{"formula": "Fe3MnLa4Si4", "sg": "I-42m, #121", "xc": "PET-OMat-S (machine-learned potential)", "volume of the conventional unit cell [Å³]": 490.8, "number of atoms in the cell": 24}
{"formula": "Zn3Be", "sg": "P63/mmc, #194", "xc": "r²SCAN+rVV10", "conventional cell volume [Å³]": 100.0, "number of atoms in the cell": 8, "volume per atom [Å³]": 12.50}
{"formula": "niobium trisulfide-I", "sg": "P-1, #2", "xc": "HSE06+D3", "volume of the unit cell [Å³]": 304.7, "number of atoms in the cell": 16}
{"formula": "Os2W2Ti2Si3", "sg": "Ima2, #46", "xc": "GGA-PBE", "unit cell volume (Z = 4) [Å³]": 523.1}
{"formula": "rhombohedral yttrium oxychloride", "xc": "r²SCAN+D4", "unit cell volume (hexagonal axes) [Å³]": 349.2, "number of formula units Z": 6, "volume per atom [Å³]": 19.40}
{"formula": "NiCr2O7", "sg": "P-1", "xc": "r²SCAN+U", "conventional cell volume (20 atoms) [Å³]": 328.0, "volume per atom [Å³]": 16.40}
{"formula": "iron monosilicide", "sg": "Pm-3m, #221", "xc": "GGA-PBEsol", "unit cell volume (2 atoms) [Å³]": 20.68, "volume per atom [Å³]": 10.34}
{"formula": "ordered CdTe0.2S0.8", "sg": "P3m1, #156", "xc": "r²SCAN+rVV10", "unit cell volume [Å³]": 535.4, "number of atoms in the cell": 20, "volume per atom [Å³]": 26.77}